First-principles data

## amorphous Sb13Ge9S55.4Te22.6
r2SCAN+D3 results
remark: a learned potential made the glass
ΔEf: -0.089 eV atom⁻¹